At the r²SCAN level, rhombohedral Sc<sub>2</sub>InS (space group R3m, rhombohedral) shows an EFG tensor eigenvalue V<sub>zz</sub> for In of -25.4 ×10²¹ V/m², a η<sub>Q</sub>(In) of 0.00, a magnitude of the In quadrupole coupling constant of 475 MHz, a position of the highest-frequency peak in the indium NQR spectrum of 79.1 MHz, an EFG tensor eigenvalue V<sub>zz</sub> for S of 0.53 ×10²¹ V/m² and a η<sub>Q</sub>(S) of 0.00.
At the r²SCAN level, tetragonal Au<sub>5</sub>InTe (space group P4/mmm, tetragonal) shows an EFG tensor eigenvalue V<sub>zz</sub> for Te of 41.3 ×10²¹ V/m² and a η<sub>Q</sub>(Te) of 0.00.